DFT results

With r2SCAN+rVV10, we obtain for the (110) surface of ScAu2 (space group I4/mmm) a surface energy σ of 1.46 J m-2.

With LAK, we obtain for the (110) surface of chalcopyrite AgInSe2 (space group I-42d) (10.9 Å film) (remark: doubtful: it includes the strain energy of another functional's geometry) a surface energy σ of 0.39 J m-2.

Calculations on the (100) surface plane of CaAuSn (space group F-43m) with r²SCAN yield a surface energy σ of 0.79 J m-2.

Calculations on the (101) surface plane of LaPtP (space group I4_1md) with r2SCAN+rVV10 yield a surface energy σ of 1.54 J m-2.

With r2SCAN+rVV10, we obtain for the (210) surface of HfBe (space group Pm-3m) a surface energy σ of 2.87 J m-2.

With GGA-PBE, we obtain for the (111) surface plane of AuCu3-type LaPd3 (4.8 Å thick layer) (remark: doubtful: it includes the strain energy of another functional's geometry) a surface energy σ of 0.95 J m-2.

Calculations on the (001) surface plane of AgAlGeSe4 (space group I-4) with r2SCAN+rVV10 yield a surface energy σ of 0.69 J m-2.

Calculations on the (0001) surface of corundum-type Ti2O3 (space group R-3c) (9.3 Å film) with SevenNet-l3i5 (machine-learned potential) yield a surface energy σ of 1.27 J m-2.

Calculations on the (112) surface of Sn9P8S (space group I4/mmm) with GGA-PBEsol yield a surface energy σ of 0.58 J m-2.

Calculations on the (101) surface plane of tetragonal BaNi2As2 (11.6 Å thick layer) with PET-OMat-S (machine-learned potential) yield a surface energy σ of 0.51 J m-2.

Calculations on the (01-11) surface of BaAlGeH (space group P3m1) with r2SCAN+rVV10 (remark: may be polar) yield a surface energy σ of 1.00 J m-2.

Calculations on the (210) surface of IrZn (space group Pm-3m) with r²SCAN yield a surface energy σ of 2.04 J m-2.

Calculations on the (0001) surface plane of LiTh4Sb2Te3 (space group P-3m1) with r2SCAN+rVV10 yield a surface energy σ of 0.44 J m-2.

With PET-MAD-S 1.6 (machine-learned potential), we obtain for the (100) surface of VIr3 (space group I4/mmm) (5.7 Å film) a surface energy σ of 3.36 J m-2.

With PET-OMat-S (machine-learned potential), we obtain for the (100) surface plane of Ti4CN (space group I-4m2) (4.2 Å thick layer) a surface energy σ of 1.83 J m-2.

Calculations on the (001) surface plane of WMo2Si6 (space group C222) (19.7 Å thick layer) with PET-OMAD-S+D3(BJ) (machine-learned potential) yield a surface energy σ of 2.73 J m-2.

With r²SCAN, we obtain for the (010) surface of CoPd2Ni3 (space group Amm2) (7.5 Å film) (remark: doubtful: it includes the strain energy of another functional's geometry) a surface energy σ of 2.02 J m-2.

With PBE+SOC, we obtain for the (0001) surface of hcp Ag (space group P63/mmc) (7.3 Å film) (remark: doubtful: it includes the strain energy of another functional's geometry) a surface energy σ of 0.90 J m-2. As measured, Ag (Fm-3m) has a mean surface energy of 1.14 J/m² (crystal-vapor).

Calculations on the (111) surface plane of face-centered cubic tin (5.6 Å thick layer) with r²SCAN yield a surface energy σ of 0.19 J m-2. Experiment gives Sn (I41/amd) a mean surface energy of 0.685 J/m² (in Sn vapour, wire stretching).

Calculations on the (0001) surface of HfTi3 (space group P63/mmc) (7.0 Å film) with r²SCAN yield a surface energy σ of 2.15 J m-2.

Calculations on the (001) surface plane of NiCu2Zn (space group P4/mmm) (nonmagnetic calculation) with GGA-PBE yield a surface energy σ of 1.54 J m-2.

Calculations on the (112) surface of NdGaSi (space group I41md) with r²SCAN yield a surface energy σ of 0.99 J m-2.

Calculations on the (001) surface plane of lithium aluminum oxide (LiAlO2) (space group P4_12_12) (6.3 Å thick layer) with WC (remark: doubtful: it includes the strain energy of another functional's geometry) yield a surface energy σ of 1.61 J m-2.

Calculations on the (111) surface plane of antifluorite potassium telluride (4.8 Å thick layer) with PET-OMAD-S+D3(BJ) (machine-learned potential) yield a surface energy σ of 0.27 J m-2.

With PET-OMat-S (machine-learned potential), we obtain for the (10-10) surface plane of Ag3In (space group P-3m1) (5.2 Å thick layer) a surface energy σ of 0.47 J m-2.

With r²SCAN, we obtain for the (0001) surface plane of SnNbS2 (space group P-3m1) a surface energy σ of 0.08 J m-2.

Calculations on the (112) surface plane of NbRh (space group P4/mmm) with r2SCAN+rVV10 yield a surface energy σ of 2.84 J m-2.

With PET-OMat-S (machine-learned potential), we obtain for the (100) surface plane of Pt3Ni4 (space group C2/m) (16.0 Å thick layer) a surface energy σ of 2.46 J m-2.

With AM05, we obtain for the (110) surface of ScVMnCo (space group P4mm) (6.2 Å film) (remark: doubtful: it includes the strain energy of another functional's geometry) a surface energy σ of 2.40 J m-2.

Calculations on the (10-11) surface plane of tungsten tetraboride (WB4) (space group P6_3/mmc) with r²SCAN yield a surface energy σ of 3.05 J m-2.

Calculations on the (001) surface plane of La5SbAs4 (space group P4/nmm) with r2SCAN+rVV10 yield a surface energy σ of 0.61 J m-2.

With r²SCAN, we obtain for the (112) surface plane of Ti3MoAl2 (space group I4/mmm) a surface energy σ of 2.25 J m-2.